compound  symmetry  case  theory  remark  result  experiment
CsCl-type LaTl  Pm-3m  -  r2SCAN meta-GGA  -  ħω_ph at 50% of cumulative ρ(77 K) 4.3 meV  -
Fe2Si  P-3m1  -  DFT (PBEsol)  -  lowest q = 0 optical phonon frequency ν_opt (minus sign if imaginary) 224.8 1/cm  -
Ir5Pt(110) slab  P4/mmm  t_film = 7.7 Å  HSE06 hybrid DFT  doubtful: it includes the strain energy of another functional's geometry  surface energy σ 3.21 J/m²  -
Cd2Hg  I4/mmm  -  r2SCAN meta-GGA  metallic, and in good metals electrons carry most of the heat  B/G 3.86; speed of longitudinal sound waves 2.52 km s⁻¹; shear wave velocity 1.11 km s⁻¹; average sound velocity 1.25 km s⁻¹; characteristic Debye temperature Θ 131 K; minimum lattice contribution to the thermal conductivity 0.33 W m-1 K-1  -
O3W  Pbcm  conduction-band electrons  r2SCAN with spin–orbit coupling  -  maximum power factor per unit relaxation time (PF/τ) at room temperature 13 ×10¹⁰ W/(m K² s); maximum power factor per unit relaxation time (PF/τ) at 600 K 28 ×10¹⁰ W/(m K² s); maximum power factor per unit relaxation time (PF/τ) at 900 K 41 ×10¹⁰ W/(m K² s)  -
Nb2O7Sr2  P2_1  -  r2SCAN meta-GGA  -  formation enthalpy -3.20 eV/atom  -
MgRuSn  Imma  -  r2SCAN meta-GGA  -  absolute value of the nuclear quadrupole coupling constant of ruthenium 116 MHz; highest Ru NQR frequency 34.4 MHz; Sn-site Vzz 34.6 ×10²¹ V/m²; Sn quadrupolar asymmetry parameter ηQ 0.23  -
2H-S2Sn  -  (0001) plane strained biaxially by -3%  rev-vdW-DF2  -  energy difference ΔE with respect to the unstrained lattice 20.11 meV atom⁻¹; mean in-plane normal stress in the tension-positive convention -4.829 GPa  -
Pm-3m YB6(111) on R-3 CaPdF6(01-12)  -  -  r2SCAN+rVV10  -  minimum atom–atom distance between film and substrate 1.38 angstrom; interface dipole (ID) -2.39 eV  -
Cr8GaGe3C4  P63/mmc  -  PBEsol+DMFT at 600 K with a fixed double counting, paramagnetic  -  DMFT-calculated electronic gap of the paramagnet 0.0 eV; mass renormalisation factor within DMFT 1.70; linear specific-heat coefficient γ (DMFT, per f.u.) 63.4 mJ/(mol K²); maximum instantaneous local moment along a single axis (DMFT) 2.09 μB; largest long-lived local moment along one axis in paramagnetic DMFT 0.70 μB  -
rocksalt PbPo  -  conduction-band electrons  r2SCAN with spin–orbit coupling  The undoped crystal's own electrons and holes change the coefficient by 10 μV/K or more up to 10²⁰ per cm³ at 300 K, up to 10²⁰ at 600 K and up to 10²⁰ at 900 K, and the second set's often at heavier doping and lower temperature too. Those values, of which some even have their sign reversed, hang on the overlap, and on giving electrons and holes the same relaxation time. r2SCAN can close a real gap. HSE06 gives these bands no gap  thermopower at 600 K for a doping level of 1e+18 cm⁻³ 50 uV/K; thermopower at 600 K for a doping level of 1e+19 cm⁻³ 39 uV/K; thermopower at 600 K for a doping level of 1e+20 cm⁻³ -61 uV/K; thermopower at 600 K for a doping level of 1e+21 cm⁻³ -56 uV/K  -
AgPdPtSc  Pmmm  -  r2SCAN meta-GGA  -  Drude plasma frequency 3.09 eV; r.m.s. Fermi speed 6.30 ×10⁵ m/s; resistivity–mean free path product (ρλ) 36.8 ×10⁻¹⁶ Ω m²; ωp,min 2.78 eV; largest intraband plasma frequency 3.26 eV; resistivity–mean free path product along the best axis 31.6 ×10⁻¹⁶ Ω m²  -
VMn2Co3Ge3  Pnma  (100) surface  r2SCAN meta-GGA  -  work function φ 3.86 eV  -
CsNaSeO4  P63  -  r2SCAN meta-GGA  -  occupation n_5p per Cs atom 6.0; barycentre of the filled part of the Cs 5p band referenced to the valence band edge Ev -5.70 eV; occupation n_4p per Se atom 1.4; barycentre of the filled part of the Se 4p band referenced to the valence band edge Ev -4.67 eV; occupation n_2p per O atom 5.0; barycentre of the filled part of the O 2p band referenced to the valence band edge Ev -1.61 eV  -
In3RuSc3Si2  P-62m  -  r2SCAN meta-GGA  -  lightness in the CIE L*a*b* color space 76; a* value -3; CIELAB b* -2; C* 4  -
GeNi5(100) slab  C2/m  outermost layer half a plane of NiGe, subsurface 2 Ni  r2SCAN meta-GGA  -  outward shift δz of outer Ge atoms with respect to mid-slab -0.09 angstrom; outward shift δz of outer Ni atoms with respect to mid-slab -0.12 angstrom  -
In2O5Sn2  P2_1/m  -  r2SCAN+rVV10  -  ρ 6.37 g/cm3; E_hull (compound itself excluded from the hull) 130 meV atom⁻¹; E_coh 4.52 eV/atom  -
CdGeK2Se4  -  (100) slab, thickness: approx. 8 Å, indexing: ordered cell  r2SCAN meta-GGA  -  ionization potential (IP) 5.67 eV  -
InPt3Sn4Sr2  P-4m2  -  r2SCAN meta-GGA  -  unscreened Drude plasma energy 4.82 eV; minimum Drude plasma frequency over polarization directions 3.92 eV; lowest plasmon energy 12.47 eV; localised surface plasmon Q factor (−ε1/ε2) for 633 nm light 0.04; solar absorptance of an opaque sample 41 %; luminous transmittance T_lum for a 10 nm thin film 30 %  -
LaMgZr2  P4mm  -  r2SCAN meta-GGA  -  lightness in the CIE L*a*b* color space 84; a* value 0.00; CIELAB b* 4; C* 4  -
CRu2ScSi  Cmcm  -  r2SCAN meta-GGA  -  reflectivity at 450 nm 46 %; reflectivity at 550 nm 50 %; reflectivity at 633 nm 53 %; reflectivity at 650 nm 52 %  -
Al2CaN4Si  Pmn2_1  -  r2SCAN meta-GGA  -  powder SHG coefficient 1.33 pm/V; maximum second-order NLO coefficient d for co-polarized fundamental and SH waves 2.22 pm/V; Miller coefficient 0.033 pm/V  -
LaPd2Sc  R-3m  -  r2SCAN meta-GGA  -  occupation n_5d per La atom 2.2; normalized first moment of the occupied La 5d projected density of states about EF -2.02 eV; occupation n_4f per La atom 0.2; normalized first moment of the occupied La 4f projected density of states about EF -2.08 eV; occupation n_3d per Sc atom 1.6; normalized first moment of the occupied Sc 3d projected density of states about EF -2.17 eV  -
CoGaPdTi  F-43m  Ir on the Co site, 1-in-8 replacement  PBEsol+DMFT  -  highest long-lived on-site d-electron moment in the paramagnetic (PM) phase 0.860 μB; largest instantaneous d-electron local moment 1.582 μB  -
AuCu4  I4/m  -  r2SCAN meta-GGA  -  real part of the dielectric constant at a wavelength of 633 nm -10; imaginary part of the dielectric constant at a wavelength of 633 nm 9.2  -
CdPSbSn  I2_12_12_1  conduction-band electrons  r2SCAN with spin–orbit coupling  The undoped crystal's own electrons and holes change the coefficient by 10 μV/K or more up to 10¹⁸ per cm³ at 600 K and up to 10¹⁹ at 900 K, and the second set's often at heavier doping and lower temperature too. Those values hang on the gap, and on giving electrons and holes the same relaxation time. r2SCAN usually makes a gap too narrow. HSE06 gives these bands a gap of 0.28 eV  thermopower at room temperature for a doping level of 1e+18 cm⁻³ -85 uV/K; thermopower at room temperature for a doping level of 1e+19 cm⁻³ -47 uV/K  -
BaH6RbRh  F-43m  -  r2SCAN with spin–orbit coupling  -  ΔSO 0.18 eV; magnitude of the valence-band spin splitting 0.00 meV; energy separation of the spin-split conduction bands 0.00 meV  -
AgCo3In2Ni2  R3m  -  HSE06 hybrid DFT  -  atomic volume 15.0 Å3/atom  -
cubic AsB  F-43m  Si–vacancy complex (Si_As–v_As)  r2SCAN meta-GGA  Si_As–v_As(-1) can rearrange into a lower defect; v_As(0) can rearrange into a lower defect  pair binding energy (Si_As⁻¹ + v_As⁰ -> (Si_As-v_As)⁻¹, energy released on pairing) 0.15 eV  -
Ba3In2P4  C2/c  neutral missing In atom, In-rich  r2SCAN+rVV10  -  formation energy without structural relaxation 4.35 eV; net moment change 1 μB  -
CsHgPrSe3  Cmcm  -  r2SCAN+rVV10  -  G 16.2 GPa; tensile modulus 40.2 GPa; ν 0.24; ρ 6.06 g/cm3; bulk modulus of elasticity 24.4 GPa; Ranganathan–Ostoja-Starzewski anisotropy index 1.1  density 6.153 g/cm³ (orthorhombic, 153 K, calculated from X-ray cell)
S4SiSnSr  P2_1/m  holes  HSE06 with spin–orbit coupling  -  thermopower at 900 K for a doping level of 1e+18 cm⁻³ 723 uV/K; thermopower at 900 K for a doping level of 1e+19 cm⁻³ 525 uV/K; thermopower at 900 K for a doping level of 1e+20 cm⁻³ 330 uV/K; thermopower at 900 K for a doping level of 1e+21 cm⁻³ 153 uV/K  -